First-principles data

| crystal | space group | method | result |
|---|---|---|---|
| AuSbAs2 | C2/m, #12 | r2SCAN | unscreened plasma frequency 6.91 eV; root-mean-square Fermi velocity 12.2 ×10⁵ m/s; resistivity–mean free path product (ρλ) 13.0 ×10⁻¹⁶ Ω m²; lowest Drude plasma frequency 5.92 eV; maximum plasma energy ħω_p 8.38 eV; resistivity scaling figure of merit ρλ for the best axis 9.08 ×10⁻¹⁶ Ω m² |
| Zr3Ag2In4 | C2/m, #12 | r2SCAN | unscreened plasma frequency 3.01 eV; root-mean-square Fermi velocity 4.30 ×10⁵ m/s; resistivity–mean free path product (ρλ) 25.0 ×10⁻¹⁶ Ω m²; lowest Drude plasma frequency 2.15 eV; maximum plasma energy ħω_p 4.18 eV; resistivity scaling figure of merit ρλ for the best axis 14.6 ×10⁻¹⁶ Ω m² |
| HfTaCo2H6 | Amm2, #38 | r2SCAN | unscreened plasma frequency 2.41 eV; root-mean-square Fermi velocity 2.58 ×10⁵ m/s; resistivity–mean free path product (ρλ) 23.9 ×10⁻¹⁶ Ω m²; lowest Drude plasma frequency 1.71 eV; maximum plasma energy ħω_p 2.84 eV; resistivity scaling figure of merit ρλ for the best axis 18.1 ×10⁻¹⁶ Ω m² |
| SrRh2SiAs | I4mm, #107 | r2SCAN | unscreened plasma frequency 3.40 eV; root-mean-square Fermi velocity 3.88 ×10⁵ m/s; resistivity–mean free path product (ρλ) 17.7 ×10⁻¹⁶ Ω m²; lowest Drude plasma frequency 3.33 eV; maximum plasma energy ħω_p 3.52 eV; resistivity scaling figure of merit ρλ for the best axis 17.1 ×10⁻¹⁶ Ω m² |
| ScAgAuIn | F-43m, #216 | r2SCAN | unscreened plasma frequency 4.99 eV; root-mean-square Fermi velocity 6.89 ×10⁵ m/s; resistivity–mean free path product (ρλ) 14.3 ×10⁻¹⁶ Ω m² |
| WFePd6 | P4/mmm, #123 | r2SCAN | unscreened plasma frequency 2.34 eV; root-mean-square Fermi velocity 2.50 ×10⁵ m/s; resistivity–mean free path product (ρλ) 25.8 ×10⁻¹⁶ Ω m²; lowest Drude plasma frequency 1.74 eV; maximum plasma energy ħω_p 2.59 eV; resistivity scaling figure of merit ρλ for the best axis 21.2 ×10⁻¹⁶ Ω m² |
| ScPd6Cu5 | Cmmm, #65 | r2SCAN | unscreened plasma frequency 4.63 eV; root-mean-square Fermi velocity 6.94 ×10⁵ m/s; resistivity–mean free path product (ρλ) 16.7 ×10⁻¹⁶ Ω m²; lowest Drude plasma frequency 4.16 eV; maximum plasma energy ħω_p 4.97 eV; resistivity scaling figure of merit ρλ for the best axis 14.6 ×10⁻¹⁶ Ω m² |
| BaAgAmS3 | C2/m, #12 | r2SCAN+rVV10 | unscreened plasma frequency 1.10 eV; root-mean-square Fermi velocity 1.84 ×10⁵ m/s; resistivity–mean free path product (ρλ) 79.7 ×10⁻¹⁶ Ω m²; lowest Drude plasma frequency 0.38 eV; maximum plasma energy ħω_p 1.65 eV; resistivity scaling figure of merit ρλ for the best axis 36.3 ×10⁻¹⁶ Ω m² |
| HfPt6Sb | P4/mmm, #123 | r2SCAN | unscreened plasma frequency 2.80 eV; root-mean-square Fermi velocity 3.51 ×10⁵ m/s; resistivity–mean free path product (ρλ) 23.7 ×10⁻¹⁶ Ω m²; lowest Drude plasma frequency 1.96 eV; maximum plasma energy ħω_p 3.13 eV; resistivity scaling figure of merit ρλ for the best axis 18.5 ×10⁻¹⁶ Ω m² |
| Ru2MoGa | Fm-3m, #225 | r2SCAN | unscreened plasma frequency 2.53 eV; root-mean-square Fermi velocity 2.61 ×10⁵ m/s; resistivity–mean free path product (ρλ) 20.7 ×10⁻¹⁶ Ω m² |
| LaYGa6 | P-6m2, #187 | r2SCAN | unscreened plasma frequency 4.03 eV; root-mean-square Fermi velocity 6.83 ×10⁵ m/s; resistivity–mean free path product (ρλ) 22.1 ×10⁻¹⁶ Ω m²; lowest Drude plasma frequency 3.07 eV; maximum plasma energy ħω_p 5.47 eV; resistivity scaling figure of merit ρλ for the best axis 12.4 ×10⁻¹⁶ Ω m² |
| RhIr5B4 | C2/m, #12 | r2SCAN | unscreened plasma frequency 6.24 eV; root-mean-square Fermi velocity 7.21 ×10⁵ m/s; resistivity–mean free path product (ρλ) 9.68 ×10⁻¹⁶ Ω m²; lowest Drude plasma frequency 5.37 eV; maximum plasma energy ħω_p 7.13 eV; resistivity scaling figure of merit ρλ for the best axis 6.78 ×10⁻¹⁶ Ω m² |
| PdZnIn | I4/mmm, #139 | r2SCAN | unscreened plasma frequency 7.01 eV; root-mean-square Fermi velocity 9.90 ×10⁵ m/s; resistivity–mean free path product (ρλ) 10.3 ×10⁻¹⁶ Ω m²; lowest Drude plasma frequency 6.92 eV; maximum plasma energy ħω_p 7.18 eV; resistivity scaling figure of merit ρλ for the best axis 10.1 ×10⁻¹⁶ Ω m² |
| TaNb14Ga | P4/mmm, #123 | r2SCAN | unscreened plasma frequency 5.38 eV; root-mean-square Fermi velocity 3.95 ×10⁵ m/s; resistivity–mean free path product (ρλ) 7.19 ×10⁻¹⁶ Ω m²; lowest Drude plasma frequency 5.35 eV; maximum plasma energy ħω_p 5.43 eV; resistivity scaling figure of merit ρλ for the best axis 6.99 ×10⁻¹⁶ Ω m² |
| Ta5Ga13 | Cmmm | r2SCAN | unscreened plasma frequency 3.01 eV; root-mean-square Fermi velocity 4.60 ×10⁵ m/s; resistivity–mean free path product (ρλ) 28.3 ×10⁻¹⁶ Ω m²; lowest Drude plasma frequency 2.20 eV; maximum plasma energy ħω_p 3.65 eV; resistivity scaling figure of merit ρλ for the best axis 21.2 ×10⁻¹⁶ Ω m² |
| Y6Pt13Ga4 | Im-3m, #229 | r2SCAN | unscreened plasma frequency 2.77 eV; root-mean-square Fermi velocity 4.46 ×10⁵ m/s; resistivity–mean free path product (ρλ) 30.3 ×10⁻¹⁶ Ω m² |
| Rb3Cu2Br2Cl5 | I4/mmm, #139 | r2SCAN+U+rVV10 | unscreened plasma frequency 1.73 eV; root-mean-square Fermi velocity 4.51 ×10⁵ m/s; resistivity–mean free path product (ρλ) 77.3 ×10⁻¹⁶ Ω m²; lowest Drude plasma frequency 0.05 eV; maximum plasma energy ħω_p 2.12 eV; resistivity scaling figure of merit ρλ for the best axis 51.5 ×10⁻¹⁶ Ω m² |
| Mg4Co2In5 | P2/m, #10 | r2SCAN | unscreened plasma frequency 3.75 eV; root-mean-square Fermi velocity 5.02 ×10⁵ m/s; resistivity–mean free path product (ρλ) 19.4 ×10⁻¹⁶ Ω m²; lowest Drude plasma frequency 2.82 eV; maximum plasma energy ħω_p 4.45 eV; resistivity scaling figure of merit ρλ for the best axis 14.4 ×10⁻¹⁶ Ω m² |
| Ni8RhS8 | Fm-3m, #225 | r2SCAN | unscreened plasma frequency 2.60 eV; root-mean-square Fermi velocity 2.27 ×10⁵ m/s; resistivity–mean free path product (ρλ) 18.1 ×10⁻¹⁶ Ω m²; transport spin polarization 29 % |
| MnIn2PaO6 | R3, #146 | r2SCAN+U | unscreened plasma frequency 1.42 eV; root-mean-square Fermi velocity 1.42 ×10⁵ m/s; resistivity–mean free path product (ρλ) 87.2 ×10⁻¹⁶ Ω m²; lowest Drude plasma frequency 1.39 eV; maximum plasma energy ħω_p 1.47 eV; resistivity scaling figure of merit ρλ for the best axis 82.4 ×10⁻¹⁶ Ω m² |
| Nb5Rh6Ga | Immm | r2SCAN | unscreened plasma frequency 2.70 eV; root-mean-square Fermi velocity 3.11 ×10⁵ m/s; resistivity–mean free path product (ρλ) 24.8 ×10⁻¹⁶ Ω m²; lowest Drude plasma frequency 2.00 eV; maximum plasma energy ħω_p 3.31 eV; resistivity scaling figure of merit ρλ for the best axis 19.0 ×10⁻¹⁶ Ω m² |
| PuNiGa | P-62m, #189 | r2SCAN | unscreened plasma frequency 1.29 eV; root-mean-square Fermi velocity 1.15 ×10⁵ m/s; resistivity–mean free path product (ρλ) 44.7 ×10⁻¹⁶ Ω m²; lowest Drude plasma frequency 0.92 eV; maximum plasma energy ħω_p 1.82 eV; resistivity scaling figure of merit ρλ for the best axis 25.6 ×10⁻¹⁶ Ω m² |
| Rh6PdPt | P4/mmm | r2SCAN | unscreened plasma frequency 7.51 eV; root-mean-square Fermi velocity 4.40 ×10⁵ m/s; resistivity–mean free path product (ρλ) 4.18 ×10⁻¹⁶ Ω m²; lowest Drude plasma frequency 7.23 eV; maximum plasma energy ħω_p 7.65 eV; resistivity scaling figure of merit ρλ for the best axis 4.05 ×10⁻¹⁶ Ω m² |
| Zr2Co3Ni | R-3m, #166 | r2SCAN | unscreened plasma frequency 3.43 eV; root-mean-square Fermi velocity 2.67 ×10⁵ m/s; resistivity–mean free path product (ρλ) 12.0 ×10⁻¹⁶ Ω m²; lowest Drude plasma frequency 3.42 eV; maximum plasma energy ħω_p 3.44 eV; resistivity scaling figure of merit ρλ for the best axis 11.8 ×10⁻¹⁶ Ω m² |
| Pd8GaBi2 | C2/m, #12 | r2SCAN | unscreened plasma frequency 4.17 eV; root-mean-square Fermi velocity 5.64 ×10⁵ m/s; resistivity–mean free path product (ρλ) 16.8 ×10⁻¹⁶ Ω m²; lowest Drude plasma frequency 3.98 eV; maximum plasma energy ħω_p 4.46 eV; resistivity scaling figure of merit ρλ for the best axis 14.7 ×10⁻¹⁶ Ω m² |
| LaPt2Sb2 | P4/nmm, #129 | r2SCAN | unscreened plasma frequency 3.85 eV; root-mean-square Fermi velocity 6.55 ×10⁵ m/s; resistivity–mean free path product (ρλ) 23.4 ×10⁻¹⁶ Ω m²; lowest Drude plasma frequency 2.66 eV; maximum plasma energy ħω_p 4.33 eV; resistivity scaling figure of merit ρλ for the best axis 18.6 ×10⁻¹⁶ Ω m² |
| Sr2RhGa2 | C2/m, #12 | r2SCAN | unscreened plasma frequency 2.92 eV; root-mean-square Fermi velocity 3.95 ×10⁵ m/s; resistivity–mean free path product (ρλ) 24.9 ×10⁻¹⁶ Ω m²; lowest Drude plasma frequency 1.61 eV; maximum plasma energy ħω_p 3.98 eV; resistivity scaling figure of merit ρλ for the best axis 14.7 ×10⁻¹⁶ Ω m² |
| Rh3InSnS2 | R-3m, #166 | r2SCAN | unscreened plasma frequency 1.47 eV; root-mean-square Fermi velocity 2.77 ×10⁵ m/s; resistivity–mean free path product (ρλ) 84.0 ×10⁻¹⁶ Ω m²; lowest Drude plasma frequency 1.29 eV; maximum plasma energy ħω_p 1.56 eV; resistivity scaling figure of merit ρλ for the best axis 76.9 ×10⁻¹⁶ Ω m² |
| La2Ir5B2 | R-3m, #166 | r2SCAN | unscreened plasma frequency 2.74 eV; root-mean-square Fermi velocity 4.00 ×10⁵ m/s; resistivity–mean free path product (ρλ) 28.5 ×10⁻¹⁶ Ω m²; lowest Drude plasma frequency 2.47 eV; maximum plasma energy ħω_p 3.20 eV; resistivity scaling figure of merit ρλ for the best axis 22.8 ×10⁻¹⁶ Ω m² |
| In4Ga4Sn | I4/mmm, #139 | r2SCAN | unscreened plasma frequency 9.43 eV; root-mean-square Fermi velocity 14.0 ×10⁵ m/s; resistivity–mean free path product (ρλ) 8.19 ×10⁻¹⁶ Ω m²; lowest Drude plasma frequency 9.29 eV; maximum plasma energy ħω_p 9.69 eV; resistivity scaling figure of merit ρλ for the best axis 7.72 ×10⁻¹⁶ Ω m² |
| Y4HfIr5 | P4/mmm, #123 | r2SCAN | unscreened plasma frequency 4.02 eV; root-mean-square Fermi velocity 5.65 ×10⁵ m/s; resistivity–mean free path product (ρλ) 19.4 ×10⁻¹⁶ Ω m²; lowest Drude plasma frequency 3.22 eV; maximum plasma energy ħω_p 5.26 eV; resistivity scaling figure of merit ρλ for the best axis 12.9 ×10⁻¹⁶ Ω m² |
| Ni4Pt5 | I4/mmm, #139 | r2SCAN | unscreened plasma frequency 5.67 eV; root-mean-square Fermi velocity 3.68 ×10⁵ m/s; resistivity–mean free path product (ρλ) 7.24 ×10⁻¹⁶ Ω m²; lowest Drude plasma frequency 5.45 eV; maximum plasma energy ħω_p 5.77 eV; resistivity scaling figure of merit ρλ for the best axis 7.23 ×10⁻¹⁶ Ω m² |